DFT results

| formula | symmetry | method | result |
|---|---|---|---|
| Nb1 Se4 Y1 | I41/a | r²SCAN | unit cell volume (Z = 4) 635.2 Å³; volume per atom 26.47 Å³ |
| Ag1 Cu2 Ni1 | R-3m | r²SCAN | unit cell volume (hexagonal axes, 12 atoms) 153.0 Å³ |
| C4H6Se | C2/c | rVV10 | unit cell volume (132 atoms) 1422 Å³ |
| chabazite-type aluminum phosphate | - | r²SCAN | unit cell volume (hexagonal axes) 2469 Å³; number of atoms in the cell 108; volume per atom 22.86 Å³ |
| Pb6 S5 | C2/m | PBEsol | unit cell volume (22 atoms) 587.9 Å³; volume per atom 26.72 Å³ |
| GeSi2C3 | Cmc21 | HSE06+D3 | unit cell volume (Z = 4) 253.2 Å³ |
| O4 Pt1 Sr2 | Imma | PBEsol | unit cell volume (Z = 4) 440.9 Å³; volume per atom 15.75 Å³ |
| BaAgGa6 | P4/mmm | HISS+SOC | unit cell volume 168.0 Å³; number of atoms in the cell 8 |